First-principles data

crystal  space group  method  result
V₄Zn₃CaO₁₂  P1̄, #2  r2SCAN+U  V–O nearest-neighbor distance 1.86 Å; Zn–O nearest-neighbor distance 1.96 Å; Ca–O nearest-neighbor distance 2.58 Å
C₉H₁₁N₃O₂  P1̄, #2  r2SCAN+rVV10  H–N nearest-neighbor distance 1.04 Å; C–H nearest-neighbor distance 1.08 Å; C–N nearest-neighbor distance 1.16 Å; C–O nearest-neighbor distance 1.22 Å; NN C–C separation 1.36 Å
Ir₃Ce₂Ge₅  Ibam, #72  r2SCAN  Ir–Ge nearest-neighbor distance 2.41 Å; Ce–Ge nearest-neighbor distance 3.00 Å
SnHfRa₂O₆  Fm3̄m, #225  r2SCAN  Hf–O nearest-neighbor distance 2.10 Å; Sn–O nearest-neighbor distance 2.10 Å; Ra–O nearest-neighbor distance 2.97 Å
eulytite (Bi₄Si₃O₁₂)  -  r2SCAN  Si–O nearest-neighbor distance 1.63 Å; Bi–O nearest-neighbor distance 2.18 Å
ScGdO₃  R3̄c, #167  r2SCAN  Sc–O nearest-neighbor distance 2.08 Å; Gd–O nearest-neighbor distance 2.23 Å
LiSb3O4I2  Amm2  r2SCAN  Li–O nearest-neighbor distance 2.11 Å; Sb–O nearest-neighbor distance 2.15 Å; Sb–I nearest-neighbor distance 3.42 Å
FeScF6  R-3  r2SCAN+U  Fe–F nearest-neighbor distance 1.94 Å; Sc–F nearest-neighbor distance 2.02 Å
IrRhTa₂Ge₂  Pm, #6  r2SCAN  Rh–Ge nearest-neighbor distance 2.56 Å; Ta–Rh nearest-neighbor distance 2.57 Å; Ir–Ge nearest-neighbor distance 2.58 Å
Al₃Rh₄Ni  P4/mmm, #123  r2SCAN  Rh–Al nearest-neighbor distance 2.56 Å; Ni–Rh nearest-neighbor distance 2.57 Å
Ti2AlSn3  Amm2  r2SCAN  Al–Sn nearest-neighbor distance 2.81 Å; Ti–Sn nearest-neighbor distance 2.85 Å
Mg3RhAg  Cmcm  r2SCAN  Mg–Rh nearest-neighbor distance 2.69 Å; Mg–Ag nearest-neighbor distance 2.74 Å
C8H16N2O4  P21  r2SCAN+rVV10  H–O nearest-neighbor distance 1.00 Å; H–N nearest-neighbor distance 1.02 Å; C–H nearest-neighbor distance 1.09 Å; C–O nearest-neighbor distance 1.23 Å
PuKRb₂F₆  C2/m, #12  r2SCAN  Pu–F nearest-neighbor distance 2.27 Å; K–F nearest-neighbor distance 2.59 Å; Rb–F nearest-neighbor distance 2.78 Å
PtHg₂K₃O₆  C2/m, #12  r2SCAN  Pt–O nearest-neighbor distance 2.00 Å; Hg–O nearest-neighbor distance 2.34 Å; K–O nearest-neighbor distance 2.62 Å
ordered Ba₁.₅Sr₀.₅TcN₃  P3̄m1, #164  r2SCAN  Tc–N nearest-neighbor distance 1.77 Å; Sr–N nearest-neighbor distance 2.56 Å; Ba–N nearest-neighbor distance 2.76 Å
CoNiAc₂O₆  R3̄, #148  r2SCAN+U  Co–O nearest-neighbor distance 1.91 Å; Ni–O nearest-neighbor distance 2.01 Å; Ac–O nearest-neighbor distance 2.67 Å
K₈B₃O₈  C2/m, #12  r2SCAN  B–O nearest-neighbor distance 1.27 Å; K–O nearest-neighbor distance 2.63 Å
SnCu₅  C2/m, #12  r2SCAN  NN Cu–Cu separation 2.50 Å; Cu–Sn nearest-neighbor distance 2.64 Å
TaAg₂KSe₄  Ama2, #40  r2SCAN+rVV10  Ta–Se nearest-neighbor distance 2.40 Å; Ag–Se nearest-neighbor distance 2.60 Å; K–Se nearest-neighbor distance 3.50 Å
Mo₂KO₆F  C2/c, #15  r2SCAN  Mo–O nearest-neighbor distance 1.69 Å; Mo–F nearest-neighbor distance 2.21 Å; K–O nearest-neighbor distance 2.82 Å
YbCePo₃  Cmcm, #63  r2SCAN+rVV10  Yb–Po nearest-neighbor distance 3.04 Å; Ce–Po nearest-neighbor distance 3.23 Å
Li2MnO2  P-3m1  r2SCAN+U  Li–O nearest-neighbor distance 1.94 Å; Mn–O nearest-neighbor distance 2.25 Å
MnBiO₃  Cc, #9  r2SCAN+U  Mn–O nearest-neighbor distance 1.94 Å; Bi–O nearest-neighbor distance 2.30 Å